Simulation summary

Compound  Method  Cell volume V (Z = 1) [Å³]
cubic inverse perovskite Ca3GeO  r²SCANh  104.0